Computed values

r²SCAN+rVV10 run on Ba2HgO2At2 [C2/m, #12] finished: shortest Hg–O distance = 2.02 Å, shortest Ba–O distance = 2.61 Å, shortest Hg–At distance = 3.57 Å
r²SCAN run on hafnium vanadium germanide (HfVGe) [I4/mmm, #139] finished: shortest V–Ge distance = 2.63 Å, shortest Hf–Ge distance = 2.72 Å
r²SCAN+rVV10 run on Sn4AsTe2S [P2/m, #10] finished: shortest Sn–As distance = 2.89 Å, shortest Sn–S distance = 2.91 Å, shortest Sn–Te distance = 3.12 Å
r²SCAN run on SmCo9Si2 [I41/amd] finished: shortest Co–Co bond length = 2.33 Å, shortest Co–Si distance = 2.35 Å, shortest Sm–Co distance = 3.05 Å